Zn2Hg2TeS3 (space group Cm) / hybrid DFT (HSE06) / unit cell volume: 398.0 Å³ / number of atoms in the cell: 16